Computed values

We ran r2SCAN on As3B4P (space group I-42m) and found that its volume is 13.2 A^3/atom.

When IrPdScY (space group F-43m) is calculated with r2SCAN, the palladium 4d occupation number per atom is 9.3 and the EF-referenced center of mass of the occupied Pd 4d partial DOS is -3.59 eV.

When K2Mg2PSb (space group P4mm) is calculated with PET-OMat-S (machine-learned potential), the lowest optical-branch frequency at the BZ center (negative for an imaginary mode) is 80.69 cm-1.

When the (100) Ca2MoNbO6 surface (space group C2/m) (terminated by 2 O over NbMo, from the bulk band edges) is calculated with r2SCAN+U, the surface ionization energy is 4.53 eV.

When AlCrNi4O25Ti9 (space group P2_1) is calculated with r2SCAN+U (remark: the magnetic order is undecided), the largest atomic magnetic moment is 2.39 Bohr magnetons, the Js is 0.00 T and the energy of the lowest non-ferromagnetic order relative to the ferromagnetic state is -2 meV per magnetic atom.

We ran r2SCAN on cubic perovskite CsF3Hg and found that its vibrational Helmholtz free energy at 50 K is 24 meV/atom, its vibrational Helmholtz free energy at 100 K is 17 meV/atom, its vibrational Helmholtz free energy at 200 K is -10 meV/atom, its vibrational Helmholtz free energy at 298 K is -48 meV/atom, its vibrational Helmholtz free energy at 600 K is -208 meV/atom and its vibrational Helmholtz free energy at 1000 K is -481 meV/atom.

We ran r2SCAN on Al4BaCo (space group Pmma) and found that its interband imaginary permittivity ε″ at 0.5 eV is 32, its interband imaginary permittivity ε″ at 0.75 eV is 24, its interband imaginary permittivity ε″ at 1 eV is 23, its interband imaginary permittivity ε″ at 1.25 eV is 23, its interband imaginary permittivity ε″ at 1.5 eV is 20 and its interband imaginary permittivity ε″ at 2 eV is 20.

We ran r2SCAN + spin-orbit coupling on tungsten diselenide (WSe2) (space group P-6m2) (remark: The undoped crystal's own electrons and holes change the coefficient by 10 μV/K or more up to 10¹⁸ per cm³ at 900 K, and the second set's often at heavier doping and lower temperature too. Those values hang on the gap, and on giving electrons and holes the same relaxation time. r2SCAN usually makes a gap too narrow. HSE06 gives these bands a gap of 1.46 eV) and found that its Seebeck coefficient at zero doping and T = 600 K is -190 μV/K and its Seebeck coefficient at zero doping and T = 900 K is -116 μV/K.

When La3Mn4O12Sr (space group Im-3m) is calculated with r2SCAN+U, the Sr-4d N(EF) per eV per Sr atom is 0.002, the La-5d N(EF) per eV per La atom is 0.002, the La-4f N(EF) per eV per La atom is 0.001, the Mn-3d N(EF) per eV per Mn atom is 0.21 and the O-2p N(EF) per eV per O atom is 0.049.

When Al2MnS2Se2 (space group P1) is calculated with r2SCAN, the lowest optical-branch frequency at the BZ center (negative for an imaginary mode) is 90.87 cm-1.

When Ba5Au6 (space group Cmmm) is calculated with r2SCAN, the real dielectric function ε1(633 nm) is -3.4 and the imaginary permittivity ε″ at 633 nm is 8.3.

We ran r2SCAN+DMFT at 600 K with a fixed double counting, paramagnetic on Ba2NbMoO6 (space group I41/amd) (double counting: fixed, bands: r2scan, kelvin: 600) and found that its band gap of the paramagnetic state from DMFT is 0.0 eV, its maximum persistent local magnetic moment along one axis in the paramagnetic state (DMFT) is 2.08 Bohr magnetons and its max. local √⟨m_z²⟩ (DMFT) is 2.47 Bohr magnetons.

When Ag3CaZn2 (space group Cmcm) is calculated with r2SCAN, the real dielectric function ε1(633 nm) is -15 and the imaginary permittivity ε″ at 633 nm is 15.

When NbSe7TeW3 (space group P3m1) (uniaxial strain ∥ [1-100]: +1.5%) is calculated with HSE12, the mean density of states in a window of roughly ±0.4 eV centred on EF is 0.178 states/eV per atom.

When a Fe2B contact on 6H-SiC(0001) is calculated with r2SCAN with HSE06 band edges (remark: this method failed its lab check), the n-type Schottky barrier is 0.86 eV and the p-type Schottky barrier is 2.05 eV.

When hole-type charge carriers in ordered Cd0.5Zn0.5S (space group P-4m2) is calculated with HSE06 + spin-orbit coupling, the (S²σ/τ)_max at T = 300 K subject to abs(S) ≥ 100 μV/K is 10 ×10¹⁰ W/(m K² s).

We ran r2SCAN+rVV10 with HSE06 band edges on Fd-3m Ge(100) on Aem2 Bi2TeO5(100) and found that its barrier height for holes going from Ge to Bi2TeO5 is 3.15 eV and its barrier height for electrons going from Bi2TeO5 to Ge is 0.731 eV.

When Eu2NiO6Zn (space group P2_1/c) is calculated with HSE06, the calculated band-gap energy is 2.40 eV.

We ran r2SCAN on MnNbRuSi (space group F-43m) and found that its ⟨q_Bader⟩(Nb) is 1.18 e, its ⟨q_Bader⟩(Mn) is -0.05 e, its ⟨q_Bader⟩(Ru) is -1.04 e and its ⟨q_Bader⟩(Si) is -0.09 e.

We ran PBEsol on lithium gallium telluride (LiGaTe2) (space group I4/mcm) and found that its mean density of states in a window of roughly ±0.2 eV centred on EF is 0.086 states/eV per atom.

We ran r2SCAN on Au5Pd5Y2 (space group C2/m) and found that its reflectivity for light of wavelength 450 nm is 49 %, its reflectivity for light of wavelength 550 nm is 51 %, its reflectivity for light of wavelength 633 nm is 54 % and its reflectivity for light of wavelength 650 nm is 54 %.

We ran r2SCAN on BaO3Sc (space group Pm-3m) and found that its volume is 14.6 A^3/atom.

We ran r2SCAN on FeIrRh6 (space group Fm-3m) and found that its calculated band-gap energy is 0.00 eV.

When ordered W0.5Mo0.5Se2 (space group P-6m2) is calculated with r2SCAN+rVV10, the effective hole mass parallel to the ab plane is 0.82 m₀ and the hole eff. mass (c direction) is 1.2 m₀.